Formula & Symmetry & Method & Result \\
\hline
Sr₂HoBiO₆ & P2₁/c & PBE & unit-cell volume 303.4 Å³; number of atoms in the cell 20 \\
LiTiBO₄ & I4̄ & r²SCAN & unit-cell volume (Z = 2) 150.4 Å³ \\
C13H11N & P21 & r2SCAN+rVV10 & unit-cell volume (Z = 2) 433.0 Å³ \\
KAg₂AsO₄ & I4̄2m & PBE & unit-cell volume (Z = 2) 258.2 Å³ \\
MgZnF₂ & R3̄m & r²SCAN & unit-cell volume (hexagonal axes) 193.1 Å³; number of formula units Z 3 \\
UReO6 & P4/mmm & r²SCAN & unit-cell volume (8 atoms) 125.0 Å³ \\
NaAgHgSiTe₄ & I4̄ & PET-OMat-S (machine-learned potential) & unit-cell volume 549.4 Å³; number of atoms in the cell 16; volume per atom 34.34 Å³ \\
Au3Sb & Pm-3m & revTPSS & unit-cell volume 75.09 Å³; number of atoms in the cell 4 \\
LaRhZn & C2/m & r²SCAN & unit-cell volume (12 atoms) 253.1 Å³ \\
MgCoSb6 & Pmmm & r2SCAN+rVV10 & unit-cell volume (Z = 8) 1709 Å³ \\
Sr₄Al₂InPbBi₈ & Pmm2 & r²SCAN & unit-cell volume 490.3 Å³; number of atoms in the cell 16 \\
Ba₂CdSe₂F₂ & P4̄m2 & r²SCAN & unit-cell volume 175.8 Å³; number of atoms in the cell 7; volume per atom 25.12 Å³ \\
Sc₃InAlN₅ & Cm & PBE & unit-cell volume 225.2 Å³; number of atoms in the cell 20 \\
Sc3PtGa5 & P-62m & PET-OMat-S (machine-learned potential) & unit-cell volume 160.8 Å³; number of formula units Z 1 \\
Hf₄RhGa & P4/mmm & PET-MAD-S 1.6 (machine-learned potential) & unit-cell volume 114.8 Å³; number of atoms in the cell 6 \\
Al₇InP₂As₂Sb₄ & Cm & PBE+D3 & unit-cell volume 839.6 Å³; number of formula units Z 2 \\
CuAlSe2 & C2 & r2SCAN+D3(BJ) & unit-cell volume (8 atoms) 168.7 Å³ \\
MoCoNi & I4mm & MACE-MPA-0 (machine-learned potential) & unit-cell volume (6 atoms) 75.02 Å³ \\
Li₃B₄C₄ & P2/m & r²SCAN & unit-cell volume 90.97 Å³; number of atoms in the cell 11; volume per atom 8.270 Å³ \\
CuMo₂Cl₇ & P1̄ & r2SCAN+rVV10 & unit-cell volume 432.2 Å³; number of formula units Z 2 \\
ZrAuF₆ & P1̄ & HSE06+D3(BJ) & unit-cell volume 124.7 Å³; number of atoms in the cell 8; volume per atom 15.58 Å³ \\
Ta₂Nb₃C₅ & R3̄m & r²SCAN & unit-cell volume (hexagonal axes) 336.4 Å³; number of atoms in the cell 30 \\
NiFe & R-3m & EAM (force field) & unit-cell volume (hexagonal axes) 63.69 Å³; number of atoms in the cell 6 \\
Cu2CdGeSe2S2 & C2 & r²SCAN & unit-cell volume (Z = 2) 341.9 Å³ \\
BiCrIrO₆ & P4₂nm & r2SCAN+U & unit-cell volume (Z = 2) 208.1 Å³ \\
CaGa₂SiN₄ & I4̄2m & r²SCAN & unit-cell volume (16 atoms) 186.9 Å³; volume per atom 11.68 Å³ \\
LuRu₂Ga₂B & P4/mmm & LDA & unit-cell volume 88.50 Å³; number of atoms in the cell 6 \\
Fe5Ni6Zn & Immm & r²SCAN & unit-cell volume 270.7 Å³; number of atoms in the cell 24 \\
CdZnSiO₄ & Imma & PBEsol & unit-cell volume (Z = 4) 300.9 Å³ \\
In4Ga3BSb8 & P3m1 & MS-B86bl & unit-cell volume 493.1 Å³; number of formula units Z 1; volume per atom 30.82 Å³ \\
In2AlAs2N & Imm2 & PBEsol & unit-cell volume (12 atoms) 252.1 Å³ \\
NiGeO₃ & Pnma & r2SCAN+U & unit-cell volume (20 atoms) 213.6 Å³ \\